Calculated properties

r2SCAN run on Hf5CN4 in R-3m, no. 166, (0001) surface, outermost layer a half-occupied layer of Hf, subsurface N, Hf, N and Hf finished: γ_surf = 2.81 J m⁻²